r²SCAN predicts that NdMgSn in I4/mmm has an elastic constant C11 of 108 GPa, an elastic constant C12 of 51.4 GPa, an elastic constant C13 of 20.1 GPa, an elastic constant C33 of 121 GPa, an elastic constant C44 of 31.0 GPa and an elastic constant C66 of 68.8 GPa.